Q: What does r2SCAN give for Sr<sub>2</sub>CaSnTe<sub>2</sub>Se<sub>2</sub> (P2/m)?
A: The volume of the conventional unit cell is 258.5 Å³, the number of atoms in the cell is 8 and the volume per atom is 32.31 Å³.

Task: estimate the r2SCAN result for PdCuAu<sub>2</sub> (P4/mmm).
Answer: cell volume V (4 atoms) 61.76 Å³ and volume per atom 15.44 Å³